Computed values

1. rutile HfO2 (P42/mnm, no. 136): PET-OMat-S (machine-learned potential) conventional cell volume (6 atoms) 76.18 Å³
2. Ca7Ti8SnTe8O48 (P312): r²SCANh conventional cell volume (72 atoms) 923.8 Å³, volume per atom 12.83 Å³